Within r2SCAN+rVV10, the (110) face of defect chalcopyrite cadmium thiogallate (I4̄) is found to have an E_surf of 0.7 J m⁻².
Within r²SCAN, Ra₂Cu₂NpS₅ (C2/m) is found to have a net magnetization of 0.0 μB/atom.